Simulation summary

## CsSr2PuCl8 (Pmmm)
r2SCAN+rVV10 results
total magnetic moment per atom: 0.42 μ_B/atom

## SrMgBr2 (R-3m)
MACE-MPA-0 (machine-learned potential) results
frequency of the lowest Γ-point optical mode (negative values denote imaginary frequencies): -29.67 1/cm